First-principles data

Compound & Space group & Theory & Result \\
\hline
zirconium tantalum carbide Zr3TaC2 & P-3m1, #164 & DFT-PBEsol & conventional cell volume 190.4 Å³; number of formula units Z 2 \\
Sr2AuAs & Fm-3m & DFT-HSE06 & cell volume (Z = 4) 444.5 Å³ \\
Al4 As2 P1 Sb1 & Pm, #6 & DFT-PBEsol & volume of the unit cell 189.7 Å³; number of formula units Z 1 \\
O3 Pd1 Te1 & P21/m, #11 & rVV10 & unit cell volume (10 atoms) 156.7 Å³ \\
manganese iron nickel boride MnFe2NiB2 & Fmm2, #42 & DFT-r2SCAN & unit cell volume 221.0 Å³; number of atoms in the cell 24 \\
antiperovskite Sc3AlC & Pm-3m & DFT-PBEsol & unit cell volume (5 atoms) 89.39 Å³ \\
Mo3 S1 Te7 W1 & Pm, #6 & rev-vdW-DF2 & unit cell volume 296.9 Å³; number of atoms in the cell 12 \\
MgGeSn2O6 & R3 & MACE-MPA-0 (machine-learned potential) & unit cell volume (hexagonal axes) 379.6 Å³; number of atoms in the cell 30 \\
Cs3ClF2 & P-3m1 & r²SCAN+rVV10 & conventional cell volume 182.8 Å³; number of formula units Z 1 \\
calcium thallium oxide Ca6Tl2O & Fm-3m, #225 & DFT-HSE06 & volume of the unit cell 998.1 Å³; number of atoms in the cell 36 \\
yttrium oxide Y2O3 & P42/mcm, #132 & DFT-PBEsol & conventional cell volume (10 atoms) 156.0 Å³ \\
tin lead cadmium telluride SnPb2CdTe4 & P2/m, #10 & PET-OMAD-S (machine-learned potential) & unit cell volume 248.5 Å³; number of atoms in the cell 8 \\